DFT results

PET-OMAD-S (machine-learned potential) run on Li₂Sn₃SiTe₆ in C2/m finished: unit cell volume = 634.3 Å³, number of formula units Z = 2
BLYP run on CsCl-type cesium bromide in Pm-3m finished: unit cell volume (Z = 1) = 92.24 Å³
DFT (r2SCAN) run on Zr₆Ti₄AgAu in I4/mmm finished: unit cell volume = 483.8 Å³, number of formula units Z = 2
DFT (PBEsol) run on Ru₄FeGa₅ in P4/mmm finished: unit cell volume (10 atoms) = 130.7 Å³, volume per atom = 13.07 Å³
SevenNet-l3i5 (machine-learned potential) run on RbIF in Fmmm finished: unit cell volume (Z = 8) = 758.2 Å³
r2SCAN+U run on BiMoO₃ in R3c finished: unit cell volume (hexagonal axes) = 410.1 Å³, number of formula units Z = 6, volume per atom = 13.67 Å³
r2SCAN+rVV10 run on Li₂Zn₂In₃P₅ in I-4m2 finished: unit cell volume = 489.4 Å³, number of atoms in the cell = 24
DFT (PBE) run on ScNbCo2Sb2 in P-4m2 finished: unit cell volume = 108.7 Å³, number of formula units Z = 1
SevenNet-0 (machine-learned potential) run on CeSn3S8 in Pm-3m finished: unit cell volume = 268.0 Å³, number of formula units Z = 1, volume per atom = 22.33 Å³
PET-MAD-S 1.6 (machine-learned potential) run on niningerite (magnesium sulfide) finished: unit cell volume = 141.2 Å³, number of formula units Z = 4
MACE-MPA-0 (machine-learned potential) run on Mn2Co3Si in P-3m1 finished: unit cell volume (Z = 1) = 67.83 Å³
DFT (r2SCAN) run on Pb₄Mg₂Se₅Te in P-3m1 finished: unit cell volume (12 atoms) = 329.2 Å³